DFT results

[r2SCAN+rVV10] SrIn2I8 in C2/m: cell volume V = 991.8 Å³, number of formula units Z = 2, volume per atom = 45.08 Å³
[DFT-PBEsol] SnSi2O6 in C222: volume of the conventional unit cell (Z = 2) = 292.0 Å³
[DFT-PBEsol] NbZr5C6 in P-3m1: unit cell volume = 148.9 Å³, number of formula units Z = 1
[MACE-MPA-0 (machine-learned potential)] CuF3 in P6322: volume of the unit cell = 91.36 Å³, number of atoms in the cell = 8
[DFT-r2SCAN] Nb3MoCu2Al6 in P3m1: conventional cell volume (12 atoms) = 177.2 Å³
[DFT-r2SCAN] Ti2Mn3Sb2 in R3m: unit cell volume (hexagonal axes) = 369.4 Å³, number of atoms in the cell = 21
[DFT-r2SCAN] IrSi2 in Cmce: cell volume = 352.7 Å³, number of formula units Z = 8, volume per atom = 14.69 Å³
[MACE-MPA-0+D3(BJ) (machine-learned potential)] GeSi2O6 in C222: cell volume (18 atoms) = 263.6 Å³, volume per atom = 14.64 Å³
[DFT-PBE] ordered Sc0.5In0.5N in P3m1: unit cell volume (12 atoms) = 180.8 Å³
[HISS] CdZnPb2Sb4 in I-4: cell volume V (16 atoms) = 544.6 Å³, volume per atom = 34.04 Å³
[DFT-r2SCAN] Ga2Al2N3Sb in R3m: volume of the conventional unit cell (hexagonal axes, 24 atoms) = 357.0 Å³
[PET-OMat-S (machine-learned potential)] tetragonal PtS: conventional cell volume (4 atoms) = 76.06 Å³, volume per atom = 19.01 Å³